Simulation summary

Task: estimate the r2SCAN with HSE06 band edges result for carbon substituting for phosphorus in MgP₄ (P2₁/c) (site 4e at 0.25 0.21 0.75).
Answer: acceptor ionization energy (0/-1) 0.04 eV and trap depth Ec − Et (0/-1) 1.16 eV

Task: estimate the DD-RSH-CAM result for lithium substituting for calcium in Ca₂B₆O₁₁ (P2₁/c) (site 4e at 0.42 0.16 0.64) (remark: further charges may be stable).
Answer: acceptor ionization energy (0/-1) 2.59 eV and trap depth Ec − Et (0/-1) 7.36 eV

Q: What does r2SCAN with HSE06 band edges give for chlorine substituting for oxygen in SnTiO₄ (I4₁md) (site 8b at 0 0.2 0.24) (remark: further charges may be stable)?
A: The trap level Et − Ev (+1/0) is 3.24 eV.

Q: What does r2SCAN with HSE06 band edges give for hydrogen at an interstitial site in TiZrBa₂O₆ (Fm3̄m) (remark: further charges may be stable)?
A: The trap level Et − Ev (+1/0) is 3.70 eV and the donor ionization energy (+1/0) is 0.16 eV.